Calculated properties

Crystal  Symmetry  System  Method  Remark  Result
V3Cr5  P4/mmm  +1% (110) biaxial strain  r2SCAN  -  lattice constant a 2.869 Å; lattice constant c 11.68 Å; density 7.133 g/cm³; mean distance to the nearest neighbour 2.455 Å; shortest distance from V to its first shell of neighbours 2.480 Å; longest distance from V to its first shell of neighbours 2.556 Å
TiVN2  R-3m  -  MACE-MPA-0 (machine-learned potential)  -  volume 9.0 Å³ per atom
NiIrSe4  C2/m  -  r2SCAN+rVV10  metallic, and in good metals electrons carry most of the heat  bulk over shear modulus 2.08; longitudinal sound speed 3.64 km/s; transverse sound speed 1.97 km/s; mean sound speed 2.20 km/s; Debye temperature 245 K; minimum lattice thermal conductivity 0.59 W/(m K)
NpSn2Cl8  C2/m  -  r2SCAN+rVV10  -  nearest neighbours (Np–Cl) 2.54 Å; nearest neighbours (Sn–Cl) 2.66 Å
TiVO4  Cm  -  r2SCAN+U  -  rms displacement at 298 K (Ti, a) 0.067 Å; rms displacement at 298 K (Ti, b) 0.066 Å; rms displacement at 298 K (Ti, c) 0.062 Å; rms displacement at 298 K (V, a) 0.063 Å; rms displacement at 298 K (V, b) 0.064 Å; rms displacement at 298 K (V, c) 0.061 Å
Sr8Ag  I4/mmm  -  r2SCAN  -  daylight through a 10 nm film 62 %; width of hyperbolic range 0.00 eV; mean interband ε2 from 800 to 2500 nm 35
LuScZnIn  I4/mmm  -3% (110) biaxial strain  PET-MAD-S 1.6 (machine-learned potential)  without LO-TO splitting  highest zone-center phonon frequency 205 cm⁻¹
NiIr  Pmmn  -  r2SCAN  -  formation energy 0.04 eV per atom
ordered Mg0.125Cd0.875Te(331) slab  F-43m  -  r2SCAN+rVV10  -  surface energy 0.48 J/m²
CoIr2  Immm  -  r2SCAN  -  interband ε2 (3 eV) 19; interband ε2 (5 eV) 7.5
CuAu-I ordered InGaAs2  P-4m2  electrons  r2SCAN + spin-orbit coupling  The undoped crystal's own electrons and holes change the coefficient by 10 μV/K or more up to 10¹⁸ per cm³ at 900 K, and the second set's often at heavier doping and lower temperature too. Those values hang on the gap, and on giving electrons and holes the same relaxation time. r2SCAN usually makes a gap too narrow. HSE06 gives these bands a gap of 0.59 eV  Seebeck coefficient at 300 K (doping 1e+18 per cm³) -96 μV/K; Seebeck coefficient at 300 K (doping 1e+19 per cm³) -34 μV/K
BaAcCrO4  I4mm  -  r2SCAN+U  -  energy above hull 0.0 meV/atom; density 7.77 g/cm³; formation energy with spin-orbit coupling -3.102 eV/atom
CsTiTe2  C2/c  -  r2SCAN  -  calculated widest gap near the Fermi level 0.898 eV; calculated gap between filled and empty levels 0.898 eV
ordered PdIn0.5Ga0.5  P4/mmm  -  r2SCAN  -  nearest neighbours (Pd–Ga) 2.63 Å; nearest neighbours (Pd–In) 2.88 Å
Ba3Ir4Zn2  C2/m  -  r2SCAN  -  plasma frequency 2.51 eV; rms Fermi velocity 3.08 ×10⁵ m/s; resistivity times mean free path 28.1 ×10⁻¹⁶ Ω m²; lowest plasma frequency 1.60 eV; highest plasma frequency 2.97 eV; resistivity times mean free path along best axis 20.0 ×10⁻¹⁶ Ω m²
sodalite-type Ca4Al6O12S  I-43m  -  r2SCAN  -  elastic constant (C11) 126 GPa; elastic constant (C12) 80.3 GPa; elastic constant (C44) 38.7 GPa